With r2SCAN, we obtain for VCr$_4$MgS$_8$ [P2/m] a total spin moment per formula unit of 0.00 μB.
With PBE, we obtain for hexagonal VBaSe$_3$ a total spin moment of 0.90 μB per formula unit.
With r2SCAN+D4, we obtain for W2Sb2O11 [R32] a total spin moment per formula unit of 0.00 μB.
Calculations on ZnCoGeO$_4$ [Pnma] with r2SCAN yield a magnetic moment of 0.00 μB per formula unit.
With r2SCAN+rVV10, we obtain for MgSiTeO5 [C2/c] a net moment of 0.00 μB per formula unit.
With r2SCAN, we obtain for Pt$_2$Ni$_9$W [C2/m] (remark: the magnetic order is undecided) a net magnetic moment per formula unit of 4.61 μB.
Calculations on GaBe$_2$CuTe$_4$ [I-4] with r2SCAN+rVV10 yield a net moment per formula unit of 0.00 μB.
With PBEsol, we obtain for Al$_4$Si$_9$P$_3$ [P-4m2] a net magnetic moment of 0.00 μB/formula unit.
Calculations on ZnPtPuO6 [P-31c] with r2SCAN yield a net moment of 0.00 μB per formula unit.
With r2SCAN+U, we obtain for VCsF$_4$ [Pmmn] (remark: the magnetic order is undecided) a magnetic moment of 0.00 μB per formula unit.
Calculations on Au$_3$Cu$_2$K [P6/mmm] with r2SCAN yield a total spin moment of 0.00 μB per formula unit.
With LDA, we obtain for Pt$_3$Pd$_3$CoMn [Pmm2] (remark: another spin order may be lower) a net magnetic moment of 7.61 μB/formula unit.
Calculations on NbPSe [R-3m] with r2SCAN+rVV10 (remark: the magnetic order is undecided) yield a net moment of 0.76 μB per formula unit.
With r2SCAN, we obtain for AlPd$_2$Sc [P6$_3$/mmc] a net moment per formula unit of 0.00 μB.
Calculations on Ru2Co3Zn5 [P-6m2] with PBE (remark: another spin order may be lower) yield a magnetic moment of 3.17 μB/formula unit.
Calculations on MnMg$_6$LiO$_8$ [P4/mmm] with PBE yield a magnetic moment per formula unit of 4.0 μB.
With r2SCAN, we obtain for LiTa3C2S2 [R-3m] a net moment of 0.00 μB per formula unit.
With PBE, we obtain for cubic perovskite lanthanum orthoferrite (remark: another spin order may be lower) a magnetic moment per formula unit of 3.03 μB.
Calculations on Li2La3O6 [Fmmm] with r2SCAN (remark: the magnetic order is undecided) yield a total magnetic moment of 0.00 μB/formula unit.
Calculations on MoGaO$_3$ [C2/m] with r2SCAN+U yield a total spin moment per formula unit of 0.00 μB.
With PBEsol, we obtain for Ru$_2$BaKO$_6$ [Pmmm] (remark: another spin order may be lower) a net magnetic moment of 2.30 μB per formula unit.
With r2SCAN+rVV10, we obtain for InZnAgSe$_3$ [Cm] a magnetic moment of 0.00 μB/formula unit.
With r2SCAN+rVV10, we obtain for SnThGe [Cmcm] a magnetic moment per formula unit of 0.00 μB.
With r2SCAN+U, we obtain for FeCsO$_3$ [P-1] a total magnetic moment of 2.5 μB/formula unit.